Q: What does PBEsol give for Mn3B2 [#127]?
A: The unit cell volume is 84.62 Å³ and the number of formula units Z is 2.

Task: estimate the revPBE result for YGaAlN3 [#44].
Answer: unit cell volume (Z = 2) 136.0 Å³ and volume per atom 11.33 Å³

Task: estimate the r²SCAN result for CsBa2GaTe4 [#121].
Answer: unit cell volume (16 atoms) 631.5 Å³ and volume per atom 39.47 Å³

Q: What does r²SCAN give for VPd2 [#71]?
A: The unit cell volume is 84.68 Å³ and the number of atoms in the cell is 6.

Q: What does PBEsol give for Mg2TiSiO6 [#146]?
A: The unit cell volume (hexagonal axes, 30 atoms) is 284.6 Å³.

Task: estimate the r²SCAN result for BaPa2O6 [P-31m].
Answer: unit cell volume (Z = 1) 167.5 Å³

Q: What does MS-B86bl give for Co2CuAgAl4 [#21]?
A: The unit cell volume (Z = 2) is 209.0 Å³.

Task: estimate the r²SCAN result for Na2ZnO2 [Ibam].
Answer: unit cell volume (20 atoms) 261.2 Å³

Task: estimate the r²SCAN result for RbRhSeS [#160].
Answer: unit cell volume (hexagonal axes, 12 atoms) 271.0 Å³

Task: estimate the PBE result for Bi2BrCl5 [#8].
Answer: unit cell volume 668.0 Å³ and number of atoms in the cell 16

Q: What does r²SCAN+rVV10 give for BiInTe2 [R-3m]?
A: The unit cell volume (hexagonal axes) is 393.6 Å³ and the number of formula units Z is 3.

Task: estimate the GFN1-xTB (tight binding) result for CSi3 [#166].
Answer: unit cell volume (hexagonal axes) 391.4 Å³ and number of atoms in the cell 24

Task: estimate the r²SCAN result for CaAgAl4Ge2 [#166].
Answer: unit cell volume (hexagonal axes, Z = 3) 488.5 Å³ and volume per atom 20.35 Å³

Task: estimate the PBE result for SrNi2In3 [#191].
Answer: unit cell volume (Z = 3) 381.1 Å³ and volume per atom 21.17 Å³

Q: What does MEAM (force field) give for MnFe2Ni [#187]?
A: The unit cell volume is 46.99 Å³ and the number of formula units Z is 1.

Task: estimate the r²SCAN result for Li2HgAl [#216].
Answer: unit cell volume 260.3 Å³ and number of formula units Z 4